Computed values

| compound | space group | system | method | electron drift mobility in the photodiode [cm2/V·s] | photodiode hole mobility μh [cm2/V·s] |
|---|---|---|---|---|---|
| In2Te3 (indium sesquitelluride) | Cc | wavelength: 405, thickness: 500, diameter: 20, bias: 1.2, gap: HSE06, bands: semilocal | AMSET (on r2SCAN's bands) | 413.2 | 75.3 |
| BaThO3 (barium thorium oxide) | Pnma | wavelength: 193, thickness: 2000, diameter: 80, bias: 5, gap: HSE06, bands: semilocal | AMSET (on r2SCAN's bands) | 41.1 | 14.7 |
| Bi2SeS2 | Pnma | wavelength: 940, thickness: 800, diameter: 10, bias: 2.8, gap: HSE06, bands: hse06 | AMSET (on HSE06's bands) | 37.6 | 7.0 |